Simulation summary

Calculations on RbTaSe2 (P-6m2) with optB88-vdW yield a unit cell volume of 96.87 Å³, a number of formula units Z of 1 and a volume per atom of 24.22 Å³.